| Compound | Space group | Case | Functional | Remark | Result |
|---|---|---|---|---|---|
| SrCa2YAu4 | R-3m | - | r2SCAN | - | formation energy relative to the convex hull 46 meV/atom; E_coh 3.80 eV/atom; N(E_F) 0.60 per eV per atom; bare Sommerfeld coefficient 11.28 mJ/(mol K²); crystallographic density D_x 8.93 g/cm³; heat of formation with spin-orbit effects included -0.840 eV/atom |
| ScRu2P2 | I4/mmm | - | PBEsol+DMFT | - | electronic specific heat coefficient 4.400 mJ/(mol K²) |
| Au7AgPdSn3 | Imm2 | - | PBEsol+DMFT | - | electronic specific heat coefficient 7.12 mJ/(mol K²) |
| EuFe4Al8 | I4/mmm | - | r2SCAN | - | isochoric heat capacity C_V at T = 50 K 38 J/(mol K); isochoric heat capacity C_V at T = 100 K 140 J/(mol K); isochoric heat capacity C_V at T = 200 K 252 J/(mol K); isochoric heat capacity C_V at T = 298 K 289 J/(mol K); isochoric heat capacity C_V at T = 600 K 315 J/(mol K); isochoric heat capacity C_V at T = 1000 K 321 J/(mol K) |
| Ni3Pt5Si4 | I-42m | I-42m ordering, 75% unlike pairs | PBEsol+DMFT | - | electronic specific heat coefficient 14.06 mJ/(mol K²) |
| TaV2N | C2/m | - | PBEsol+DMFT | - | electronic specific heat coefficient 7.332 mJ/(mol K²) |
| GaAl2PAs2 | P3m1 | - | PET-OMAD-S (machine-learned potential) | - | frequency of the lowest Γ-point optical mode (negative values denote imaginary frequencies) 56.92 1/cm; directionally averaged linear coefficient of thermal expansion (CTE) at room temperature 3.951 ×10⁻⁶ K⁻¹; α_⊥c(300 K) 4.503 ×10⁻⁶ K⁻¹; c-axis coefficient of thermal expansion (CTE) at room temperature 2.848 ×10⁻⁶ K⁻¹; Grüneisen γ(300 K) 0.505; molar heat capacity at constant pressure and 300 K 132.90 J/(mol K) |
| CrPt2Al4 | R-3m | - | r2SCAN | - | formation energy relative to the convex hull 0.0 meV/atom; E_coh 5.08 eV/atom; N(E_F) 0.16 per eV per atom; bare Sommerfeld coefficient 2.59 mJ/(mol K²); crystallographic density D_x 8.52 g/cm³; heat of formation with spin-orbit effects included -0.897 eV/atom |
| TaNbGe | P-62m | - | PBEsol+DMFT | - | electronic specific heat coefficient 8.358 mJ/(mol K²) |
| NiAl3 with Ag on 4 of 8 Ni sites | - | - | r2SCAN | it fails the test of stability | volumetric change from elements to compound 2.94 %; formation energy (E_form) -0.148 eV/atom; signed distance to the convex hull of competing phases (negative if stable) 0.064 eV/atom |
| CrRu2MoN4 | P-3m1 | - | PBEsol+DMFT | - | electronic specific heat coefficient 27.376 mJ/(mol K²) |
| Sc3Ni3In | Cmcm | - | r2SCAN | - | formation energy relative to the convex hull 70 meV/atom; E_coh 4.52 eV/atom; N(E_F) 0.61 per eV per atom; bare Sommerfeld coefficient 10.01 mJ/(mol K²); crystallographic density D_x 5.94 g/cm³ |
| MoRhP | Pnma | - | r2SCAN, quasi-harmonic to first order, at constant pressure, with the electrons' part, if any | - | C_P (r²SCAN, T = 300 K) 67.8 J/(mol K) |
| ZrRh6Al5 | Cmmm | - | r2SCAN | - | formation energy relative to the convex hull 28 meV/atom; E_coh 5.79 eV/atom; N(E_F) 0.29 per eV per atom; bare Sommerfeld coefficient 8.0 mJ/(mol K²); crystallographic density D_x 8.32 g/cm³ |
| fergusonite LaNbO4 | C2/c | - | r2SCAN | - | isochoric heat capacity C_V at T = 50 K 21.6 J/(mol K); isochoric heat capacity C_V at T = 100 K 54.6 J/(mol K); isochoric heat capacity C_V at T = 200 K 95.4 J/(mol K); isochoric heat capacity C_V at T = 298 K 116.4 J/(mol K); isochoric heat capacity C_V at T = 600 K 139.2 J/(mol K); isochoric heat capacity C_V at T = 1000 K 145.8 J/(mol K) |
| MgPt7Si2 | I4/mmm | - | r2SCAN | - | formation energy relative to the convex hull 0.0 meV/atom; E_coh 5.82 eV/atom; N(E_F) 0.44 per eV per atom; bare Sommerfeld coefficient 10.3 mJ/(mol K²); crystallographic density D_x 15.61 g/cm³; heat of formation with spin-orbit effects included -0.699 eV/atom |